When LaMnRhSi2 in No. 119 is calculated with r2SCAN, the average spin moment per Mn atom including induced moments is 3.5 μ_B.

We ran r2SCAN on TiAuAl in No. 194 (remark: metallic, and in good metals electrons carry most of the heat) and found that its ratio of bulk to shear moduli (K/G) is 2.19, its longitudinal sound velocity vL is 4.90 km s⁻¹, its S-wave velocity VS is 2.61 km s⁻¹, its mean sound velocity vm is 2.92 km s⁻¹, its Debye characteristic temperature is 342 K and its minimal lattice thermal conductivity (k_min) is 0.87 W/m-K.

We ran r²SCAN+U+rVV10 shifted to the HSE06 gap on KCoFe2Br8 in No. 1 and found that its theoretical absorption onset energy minus bandgap is 0.20 eV, its direct absorption edge (α = 10 μm⁻¹) is 2.68 eV, its coefficient of direct absorption for 589 nm light is 0.00 per μm and its maximum theoretical PV efficiency for a 0.5-micrometer-thick absorber (direct absorption only) is 18.3 %.

When Co5Ag3 in No. 156 (spin-polarized, FM) is calculated with vdW-DF (remark: doubtful: it includes the strain energy of another functional's geometry), the ΔHf is 0.37 eV atom⁻¹.

When n-type carriers in SrCaMgSbP in No. 36 is calculated with HSE06 + SOC, the thermopower S with 1e+18 carriers/cm³ at 600 K is -491 μV/K, the thermopower S with 1e+19 carriers/cm³ at 600 K is -296 μV/K, the thermopower S with 1e+20 carriers/cm³ at 600 K is -129 μV/K and the thermopower S with 1e+21 carriers/cm³ at 600 K is -51 μV/K.

When In4Ga2As3Sb3 in No. 156 (-0.5% uniaxial strain parallel to [1-100]) is calculated with r2SCAN, the elastic strain energy is 0.162 meV per atom and the uniaxial stress (tension positive) is -0.350 GPa.

When Cs5CuO2Te in No. 123 (at 0.5 gigapascals) is calculated with LDA+U, the atomic volume is 33.7 Å3/atom.

When S_Cl in ICl3 in No. 14 (crystallographic site 4e, x/a = 0.29, y/b = 0.08, z/c = 0.32) is calculated with r²SCAN+rVV10 with HSE06 band edges, the ZPL energy for electron capture by the 0 charge state is 1.24 eV, the Franck–Condon shift for electron capture at charge 0 is 0.76 eV, the mean phonon energy ħω for electron capture at q = 0 is 26 meV, the lower-bound Huang-Rhys factor for capture of an electron by the defect with charge 0 is 29.5 and the classical nonradiative multiphonon (NMP) barrier for electron capture in charge state 0 is 0.08 eV.

We ran r²SCAN+rVV10 on R-3m RbNdS2(0001) on P-3m1 MgI2(0001) and found that its work of separation per unit area is 0.150 J/m², its shortest film–substrate distance is 3.87 Å and its dipole-induced potential shift at the interface is -0.498 eV.

We ran PBEsol on HfPdSi in No. 187 and found that its density of states within about 0.4 eV of the Fermi energy is 0.389 states/eV per atom, its G_Hill is 82.16 GPa, its Hill-averaged Young's modulus is 213.4 GPa, its single-crystal elastic constant C11 is 319.8 GPa, its single-crystal elastic constant C12 is 150.4 GPa and its single-crystal elastic constant C13 is 121.1 GPa.

We ran PBEsol on Sc6CrIr5 in No. 71 (at 6 gigapascals) and found that its atomic volume is 15.8 Å3/atom.

We ran r²SCAN+rVV10 with HSE06 band edges on Pnma Ca2Sn(101) on C2/m MgV2O6(001) and found that its valence band step from MgV2O6 to Ca2Sn is 3.28 eV and its conduction band step from MgV2O6 to Ca2Sn is -0.33 eV.

We ran TASK on Ge2SiN4 in No. 227 (under biaxial strain of +3% in the (111) plane) and found that its theoretical direct gap Eg,dir is 2.334 eV.

When Zr2S in No. 194 is calculated with PBEsol, the ΔHf is -1.16 eV atom⁻¹.

We ran r²SCAN with HSE06 band edges on As_Si in KSi2P3 in No. 15 (crystallographic site 8f, atomic coordinates (0.22, 0.44, 0.63)) and found that its luminescence band width at 300 K for capture of a hole by the defect with charge 0 is 0.23 eV.

When H5NBr2 in No. 44 is calculated with r²SCAN+D3(BJ) (remark: without LO-TO splitting), the highest optical phonon frequency at Γ is 3289 cm-1.